First-principles data

a learned potential, quasi-harmonic to first order, on a structure that the potential relaxed and DFT didn't gives NiSi$_{2}$P$_{3}$ (space group #44) a direction-averaged linear CTE at 300 K (MLIP) of 2.8 ppm/°C, a mean linear thermal expansion coefficient from 300 to 1000 K predicted by a machine-learning potential of 3.9 ppm/°C, an average Grüneisen parameter at 300 K from a machine-learning potential of 0.49, a (∂P/∂T)_V at 300 K from a machine-learned interatomic potential of 0.97 MPa/K, an a-axis CTE at 300 K (MLIP) of 2.1 ppm/°C and an α$_{b}$ (300 K, MLIP) of 1.8 ppm/°C.
PET-OMAD, quasi-harmonic to first order (on a structure that the potential relaxed and DFT didn't) predicts that Sn$_{2}$PtOsNb$_{2}$ (space group #115) has a direction-averaged linear CTE at 300 K (MLIP) of 7.0 ppm/°C, an a-axis CTE at 300 K (MLIP) of 7.4 ppm/°C, an α$_{b}$ (300 K, MLIP) of 7.4 ppm/°C and a linear thermal expansion coefficient α$_{c}$ at 300 K calculated with a machine learning interatomic potential of 6.1 ppm/°C.
a learned potential, quasi-harmonic to first order, on a structure that the potential relaxed and DFT didn't gives monoclinic iron phosphate a direction-averaged linear CTE at 300 K (MLIP) of 4.4 ppm/°C, a mean linear thermal expansion coefficient from 300 to 1000 K predicted by a machine-learning potential of 6.0 ppm/°C, an average Grüneisen parameter at 300 K from a machine-learning potential of 0.35 and a (∂P/∂T)_V at 300 K from a machine-learned interatomic potential of 0.68 MPa/K.
a learned potential, quasi-harmonic to first order, on a structure that the potential relaxed and DFT didn't gives Ba4Mo13O14N7 (space group P4/mmm) a direction-averaged linear CTE at 300 K (MLIP) of 6.2 ppm/°C, a mean linear thermal expansion coefficient from 300 to 1000 K predicted by a machine-learning potential of 7.4 ppm/°C, an average Grüneisen parameter at 300 K from a machine-learning potential of 1.63, a (∂P/∂T)_V at 300 K from a machine-learned interatomic potential of 4.30 MPa/K, an a-axis CTE at 300 K (MLIP) of 5.8 ppm/°C and an α$_{b}$ (300 K, MLIP) of 5.8 ppm/°C.
a learned potential, quasi-harmonic to first order, on a structure that the potential relaxed and DFT didn't gives Zr$_{5}$Si$_{3}$B (space group #193) a direction-averaged linear CTE at 300 K (MLIP) of 7.2 ppm/°C, a mean linear thermal expansion coefficient from 300 to 1000 K predicted by a machine-learning potential of 7.8 ppm/°C, an average Grüneisen parameter at 300 K from a machine-learning potential of 1.50, a (∂P/∂T)_V at 300 K from a machine-learned interatomic potential of 3.15 MPa/K, an a-axis CTE at 300 K (MLIP) of 5.4 ppm/°C and an α$_{b}$ (300 K, MLIP) of 5.4 ppm/°C.
a learned potential, quasi-harmonic to first order, on a structure that the potential relaxed and DFT didn't predicts that ZnAuLi$_{6}$ (space group #225) has a direction-averaged linear CTE at 300 K (MLIP) of 38.2 ppm/°C, an average Grüneisen parameter at 300 K from a machine-learning potential of 1.35, a (∂P/∂T)_V at 300 K from a machine-learned interatomic potential of 3.07 MPa/K, an a-axis CTE at 300 K (MLIP) of 38.2 ppm/°C, an α$_{b}$ (300 K, MLIP) of 38.2 ppm/°C and a linear thermal expansion coefficient α$_{c}$ at 300 K calculated with a machine learning interatomic potential of 38.2 ppm/°C.
PET-OMAD, quasi-harmonic to first order (on a structure that the potential relaxed and DFT didn't) gives InRh$_{5}$Ba$_{3}$ (space group #164) a direction-averaged linear CTE at 300 K (MLIP) of 18.0 ppm/°C, an average Grüneisen parameter at 300 K from a machine-learning potential of 2.78, an a-axis CTE at 300 K (MLIP) of 18.9 ppm/°C, an α$_{b}$ (300 K, MLIP) of 18.9 ppm/°C and a linear thermal expansion coefficient α$_{c}$ at 300 K calculated with a machine learning interatomic potential of 16.3 ppm/°C.
a learned potential, quasi-harmonic to first order, on a structure that the potential relaxed and DFT didn't gives VFe$_{2}$Sb$_{3}$O$_{12}$ (space group #109) a direction-averaged linear CTE at 300 K (MLIP) of 4.0 ppm/°C, a mean linear thermal expansion coefficient from 300 to 1000 K predicted by a machine-learning potential of 5.4 ppm/°C, an average Grüneisen parameter at 300 K from a machine-learning potential of 0.93, a (∂P/∂T)_V at 300 K from a machine-learned interatomic potential of 2.54 MPa/K, an a-axis CTE at 300 K (MLIP) of 4.1 ppm/°C and an α$_{b}$ (300 K, MLIP) of 4.1 ppm/°C.
PET-OMat, quasi-harmonic to first order (on a structure that the potential relaxed and DFT didn't) predicts that yttrium sulfide (Y$_{2}$S$_{3}$) (space group #167) has a direction-averaged linear CTE at 300 K (MLIP) of 8.8 ppm/°C, a mean linear thermal expansion coefficient from 300 to 1000 K predicted by a machine-learning potential of 9.4 ppm/°C, an average Grüneisen parameter at 300 K from a machine-learning potential of 1.20, an a-axis CTE at 300 K (MLIP) of 8.5 ppm/°C, an α$_{b}$ (300 K, MLIP) of 8.5 ppm/°C and a linear thermal expansion coefficient α$_{c}$ at 300 K calculated with a machine learning interatomic potential of 9.5 ppm/°C.
a learned potential, quasi-harmonic to first order, on a structure that the potential relaxed and DFT didn't predicts that Co$_{4}$Cu$_{3}$CaO$_{12}$ (space group #204) has a direction-averaged linear CTE at 300 K (MLIP) of 6.8 ppm/°C, a mean linear thermal expansion coefficient from 300 to 1000 K predicted by a machine-learning potential of 9.0 ppm/°C, an average Grüneisen parameter at 300 K from a machine-learning potential of 1.30, a (∂P/∂T)_V at 300 K from a machine-learned interatomic potential of 4.37 MPa/K, an a-axis CTE at 300 K (MLIP) of 6.8 ppm/°C and an α$_{b}$ (300 K, MLIP) of 6.8 ppm/°C.
PET-OMAD, quasi-harmonic to first order (on a structure that the potential relaxed and DFT didn't) predicts that SrS3 (space group Pc) has a direction-averaged linear CTE at 300 K (MLIP) of 17.9 ppm/°C, a mean linear thermal expansion coefficient from 300 to 1000 K predicted by a machine-learning potential of 18.5 ppm/°C and an average Grüneisen parameter at 300 K from a machine-learning potential of 1.12.
a learned potential, quasi-harmonic to first order, on a structure that the potential relaxed and DFT didn't gives Ga$_{3}$Pd$_{5}$ (space group #55) a direction-averaged linear CTE at 300 K (MLIP) of 13.2 ppm/°C, a mean linear thermal expansion coefficient from 300 to 1000 K predicted by a machine-learning potential of 13.6 ppm/°C, an average Grüneisen parameter at 300 K from a machine-learning potential of 2.39, a (∂P/∂T)_V at 300 K from a machine-learned interatomic potential of 6.61 MPa/K, an a-axis CTE at 300 K (MLIP) of 12.7 ppm/°C and an α$_{b}$ (300 K, MLIP) of 10.5 ppm/°C.